1. Zr2ScTe2 (space group No. 107): r2SCAN+rVV10 net moment 0.00 μB per atom
2. PbP (space group No. 225): G0W0 from r2SCAN lifetime of electrons at 2 eV by G0W0 15.1 fs, inelastic mean free path of electrons at 2 eV by G0W0 11.5 nm, inelastic mean free path of electrons at 5 eV by G0W0 2.6 nm, lifetime of holes at 2 eV by G0W0 4.1 fs, inelastic mean free path of holes at 2 eV by G0W0 4.3 nm
3. Y3CuGeS7 (space group P63): r2SCAN energy above hull 0.0 meV/atom, cohesive energy 5.08 eV/atom, density 4.24 g/cm³ [expt.: density = 4.314 g/cm³ (hexagonal, calculated from X-ray cell)]
4. Cr4MnAgSe8 (space group No. 216), at T = 300 K: r2SCAN median free path (heat carriers) 120 nm, median speed (heat carriers) 1.9 km/s, median lifetime (heat carriers) 42 ps
5. Bi1.429Sb2.571GeTe7 (space group No. 164), substitutionally disordered alloy: r2SCAN+rVV10 mean nearest neighbour distances (Bi–Te) 3.14 Å, mean nearest neighbour distances (Sb–Te) 3.09 Å
6. AlMgF5 (space group No. 19): r2SCAN mean electron mass 0.54 electron masses
7. Ag2BeGeS4 (space group No. 82): PET-OMAD-S (machine-learned potential) lowest optical phonon at the zone centre (negative if imaginary) 39.92 cm⁻¹, mean lattice thermal conductivity at 300 K 1.627 W/(m K), lattice thermal conductivity across the c axis at 300 K 1.664 W/(m K), lattice thermal conductivity along the c axis at 300 K 1.553 W/(m K), mean lattice thermal conductivity at 300 K with a single isotope of each element 1.636 W/(m K)
8. Ir4Cr(001) surface (space group No. 87), thickness t = 3.8 Å: PBEsol+DMFT largest lasting moment of a d shell in the paramagnet 3.819 μB, largest instantaneous moment of a d shell 4.007 μB
9. Zr2BrCl5 (space group No. 38): r2SCAN + SOC valence spin splitting 0.00 meV, conduction spin splitting 0.00 meV
10. Sc4SnSiO4 (space group Cmmm): optB86b-vdW (remark: doubtful: it includes the strain energy of another functional's geometry) energy of mixing from Sc2SnO2 and Sc2SiO2 in the I4/mmm structure 4.040 meV/atom
11. Cu5Ag4 (space group I4/mmm): r2SCAN states at the Fermi level per eV per atom of its element (Cu 3d) 0.095, states at the Fermi level per eV per atom of its element (Ag 4d) 0.042
12. RuGe (space group No. 221): r2SCAN mean Bader basin volume (Ru) 15.2 Å³, mean Bader basin volume (Ge) 12.1 Å³
13. Cd2Ba3Sb4 (space group No. 12), electrons in the conduction band: HSE06 + SOC Seebeck coefficient at 900 K (doping 1e+18 per cm³) -15 μV/K, Seebeck coefficient at 900 K (doping 1e+19 per cm³) -18 μV/K, Seebeck coefficient at 900 K (doping 1e+20 per cm³) -42 μV/K, Seebeck coefficient at 900 K (doping 1e+21 per cm³) -28 μV/K
14. Ge4MoReN8 (space group No. 51): r2SCAN shear modulus 68 GPa, Young's modulus 167 GPa
15. Ag2HgSiTeS3 (space group Cm), electrons: r2SCAN + SOC (remark: The undoped crystal's own electrons and holes change the coefficient by 10 μV/K or more up to 10¹⁸ per cm³ at 600 K and up to 10¹⁹ at 900 K, and the second set's often at heavier doping and lower temperature too. Those values hang on the gap, and on giving electrons and holes the same relaxation time. r2SCAN usually makes a gap too narrow. HSE06 gives these bands a gap of 1.09 eV) highest power factor over relaxation time (300 K) 4.7 ×10¹⁰ W/(m K² s), highest power factor over relaxation time (600 K) 15 ×10¹⁰ W/(m K² s), highest power factor over relaxation time (900 K) 28 ×10¹⁰ W/(m K² s)
16. CrSrF4 (space group No. 140): r2SCAN+U (remark: without LO-TO splitting) top optical phonon 475 cm⁻¹
17. wurtzite InP (space group P63mc), Eu on In's site, in the growth that favours it most: r2SCAN+rVV10 with HSE06 band edges formation energy with Fermi level in mid gap 1.95 eV
18. Ni2MgO3 (space group No. 15): optPBE-vdW (remark: not the ground state; doubtful: it includes the strain energy of another functional's geometry) energy relative to the Immm order 1.074 meV/atom
19. AuAg3Se2 (space group No. 214), Au vacancy (V_Au), growth conditions giving the lowest defect formation energy: r2SCAN with HSE06 band edges formation energy with Fermi level at valence band top (charge 0) 1.09 eV, formation energy with Fermi level at valence band top (charge -1) 1.13 eV
20. Y8GaP3Te4 (space group R-3m): r2SCAN+rVV10 colour CIELAB (L*) 58, colour CIELAB (a*) 0.00, colour CIELAB (b*) -8, colour CIELAB (C*) 8
21. cubic SiC2N4(110) with a cubic Ca3BiN(110) overlayer: r2SCAN+rVV10 shortest distance across 2.49 Å, interface dipole -2.81 eV
22. ThCs2I6(10-10) surface (space group No. 164), thickness t = 7.2 Å: HSE06 surface ionization energy 6.25 eV
23. HfCa6O8 (space group No. 225), Hf-site Co (Co_Hf): r2SCAN with HSE06 band edges (remark: further charges may be stable) unpaired electrons (charge +2) 3, unpaired electrons (charge +1) 2, unpaired electrons (charge 0) 1, unpaired electrons (charge -1) 0.00, unpaired electrons (charge -2) 3, unpaired electrons (charge -3) 2
24. Tl4HgOSe (space group No. 11): r2SCAN+rVV10 field gradient Vzz (O) 1.35 ×10²¹ V/m², field gradient's asymmetry (O) 0.96, quadrupole coupling size (O) 0.833 MHz, highest NQR line (O) 0.222 MHz, field gradient Vzz (Se) 3.35 ×10²¹ V/m², field gradient's asymmetry (Se) 0.79